DFT results

At the r²SCAN level, orthorhombic sodium oxide (NaO3) (Imm2) shows a unit-cell volume of 104.4 Å³ and a number of formula units Z of 2. According to PBEsol, cubic ordered Sn0.5Ge0.5 (F-43m) has a unit-cell volume of 230.5 Å³ and a number of atoms in the cell of 8. According to PET-OMat-S (machine-learned potential), Hg3ZnSSe3 (R3m) has a unit-cell volume (hexagonal axes) of 669.5 Å³ and a number of formula units Z of 3. According to r²SCAN, Pt2FeAl (Pmmn) has a unit-cell volume of 113.8 Å³ and a number of atoms in the cell of 8. According to r2SCAN-L, hexagonal tantalum nitride (Ta2N) (P6_3/mmc) has a unit-cell volume of 81.17 Å³, a number of formula units Z of 2 and a volume per atom of 13.53 Å³. According to r²SCAN, Ca2Rh5B4 (Fmmm) has a unit-cell volume of 598.8 Å³ and a number of atoms in the cell of 44. At the r²SCAN level, hexagonal Ca-Mg compound Ca5Mg (P-62m) shows a unit-cell volume of 233.9 Å³ and a number of atoms in the cell of 6. At the PET-OMAD-S (machine-learned potential) level, orthorhombic titanium gallium carbide (Ti3GaC) (Cmcm) shows a unit-cell volume of 275.6 Å³ and a number of formula units Z of 4. At the PBEsol level, monoclinic barium strontium aluminum arsenide (Ba2SrAl2As4) (C2/m) shows a unit-cell volume (Z = 2) of 493.0 Å³ and a volume per atom of 27.39 Å³. At the LDA level, tetragonal Na-Ga compound NaGa4 (I4/mmm) shows a unit-cell volume (Z = 2) of 187.0 Å³. At the r2SCANh level, trigonal yttrium scandium aluminum nitride (Y7Sc4AlN12) (P3m1) shows a unit-cell volume of 316.1 Å³ and a number of formula units Z of 1. According to LDA, Ti3Mo3C2N4 (P3m1) has a unit-cell volume (Z = 1) of 115.9 Å³ and a volume per atom of 9.661 Å³. According to PBE, Cd2Mn2SeTe3 (P3m1) has a unit-cell volume of 204.6 Å³ and a number of formula units Z of 1. At the r2SCAN+rVV10 level, orthorhombic platinum manganese boride (PtMn3B2) (Fmm2) shows a unit-cell volume of 256.6 Å³ and a number of atoms in the cell of 24. According to rVV10, monoclinic C20H14S2 (P2_1/c) has a unit-cell volume (72 atoms) of 705.3 Å³. At the r2SCAN+rVV10 level, rhombohedral lithium mercury cadmium iodide (Li2HgCdI6) (R3) shows a unit-cell volume (hexagonal axes) of 1000 Å³ and a number of atoms in the cell of 30. According to HSE06, monoclinic La3SbO3 (C2/m) has a unit-cell volume of 617.7 Å³ and a number of formula units Z of 4. At the rev-vdW-DF2 level, rhombohedral LaHAt2 (R3m) shows a unit-cell volume (hexagonal axes) of 376.0 Å³, a number of formula units Z of 3 and a volume per atom of 31.33 Å³. At the PBEsol level, monoclinic tin gallium selenide (SnGa4Se7) (Pc) shows a unit-cell volume of 627.9 Å³ and a number of formula units Z of 2. At the r²SCAN level, orthorhombic Ta-V-Pt compound TaVPt6 (Cmmm) shows a unit-cell volume (Z = 2) of 243.2 Å³ and a volume per atom of 15.20 Å³. According to PET-OMat-S (machine-learned potential), tetragonal zinc bismuth iodide (Zn2BiI) (P4/mmm) has a unit-cell volume of 108.3 Å³, a number of formula units Z of 1 and a volume per atom of 27.07 Å³. At the PBEsol level, orthorhombic Zr-Zn-In-Ga compound Zr8Zn4InGa3 (Immm) shows a unit-cell volume of 587.0 Å³, a number of formula units Z of 2 and a volume per atom of 18.34 Å³. At the r2SCAN+rVV10 level, monoclinic NbSe2I2 (C2/m) shows a unit-cell volume (20 atoms) of 605.4 Å³. At the HSE06 level, tetragonal Zn-Zr-Rh compound ZnZrRh (P4/nmm) shows a unit-cell volume of 98.46 Å³ and a number of formula units Z of 2. According to CHGNet 0.3.0 (machine-learned potential), rhombohedral scandium iron oxide (ScFe3O6) (R3) has a unit-cell volume (hexagonal axes, Z = 3) of 329.7 Å³. According to PBE, rock salt KBr (Fm-3m) has a unit-cell volume (8 atoms) of 300.6 Å³. At the r²SCAN level, Zr3CoAs2 (Pnma) shows a unit-cell volume (Z = 4) of 431.3 Å³. According to LDA, tetragonal potassium calcium tantalum oxide (K2CaTa2O7) (I4/mmm) has a unit-cell volume (24 atoms) of 325.5 Å³ and a volume per atom of 13.56 Å³. At the r2SCAN+rVV10 level, triclinic C22H28I2N4Ni (P-1) shows a unit-cell volume (Z = 1) of 578.6 Å³ and a volume per atom of 10.15 Å³. At the PET-MAD-S 1.6 (machine-learned potential) level, Al2Se2S (P1) shows a unit-cell volume (10 atoms) of 242.0 Å³. According to PET-MAD-S 1.6 (machine-learned potential), tetragonal Na2BF5 (I4_1/amd) has a unit-cell volume of 421.3 Å³, a number of formula units Z of 4 and a volume per atom of 13.17 Å³. According to r²SCAN, ScGaSiO5 (P21/c) has a unit-cell volume of 373.8 Å³ and a number of formula units Z of 4.